compound; space group; theory; result
Rb6(O2)Br4; C2/c; r²SCAN+rVV10; cell volume V (48 atoms) 1620 Å³
Zr3RhGa3; Cmcm; r2SCAN meta-GGA; "cell volume V 507.9 Å³; number of atoms in the cell 28"
BeZnO2; P3m1; SevenNet-0 (machine-learned potential); "cell volume V 115.5 Å³; number of formula units Z 3"
LiYC; F-43m; r2SCAN meta-GGA; "unit cell volume 182.9 Å³; number of formula units Z 4; volume per atom 15.24 Å³"